Within PET-OMAD-S (machine-learned potential), sodium yttrium sulfide (NaYS2) in No. 166 is found to have a linear CTE α_avg (300 K) of 24.00 ×10⁻⁶ K⁻¹, a Grüneisen γ(300 K) of 1.981, a CP(T = 300 K) of 97.04 J/(mol K) and an entropy at 298.15 K of 123.32 J/(mol K).